Calculated properties

WMo3S4Se2Te2 [P3m1], P3m1 order with 4% unlike pairs by rev-vdW-DF2 => energy relative to the P3m1 ordering with 0% unlike pairs -0.290 meV/atom